Simulation summary

* Pd9Sn2Pb (P-3m1): SCAN+rVV10 unit cell volume 192.5 Å³, number of atoms in the cell 12
* RbTlO2 (R-3m): LDA unit cell volume (hexagonal axes) 190.9 Å³, number of formula units Z 3
* Ag3SF2 (C2/m): GGA-PBEsol volume of the conventional unit cell 187.2 Å³, number of formula units Z 2, volume per atom 15.60 Å³
* Zn4SSeTe2 (P3m1): Stillinger-Weber (force field) volume of the unit cell 398.9 Å³, number of formula units Z 2
* CoAsP (P21/c): GGA-PBEsol volume of the conventional unit cell (Z = 4) 166.0 Å³
* WPtAu (P4/nmm): r²SCAN unit-cell volume 97.20 Å³, number of atoms in the cell 6, volume per atom 16.20 Å³
* Cu2AlGaTe4 (I-4): PET-OMat-S (machine-learned potential) volume of the conventional unit cell 449.5 Å³, number of atoms in the cell 16
* LuCoAl2 (Cmcm): r²SCAN cell volume 266.9 Å³, number of formula units Z 4